We ran r2SCAN+DMFT at 600 K with a fixed double counting on tetragonal Cr3Al2Ge4 in I4/mmm and found that its resistivity's change with a tenth of the assumed scattering rate is 6 %, its paramagnet's power factor at 600 K by DMFT is 0.1 μW/(cm K²) and its paramagnet's electronic thermal conductivity at 600 K by DMFT is 15.7 W/(m K).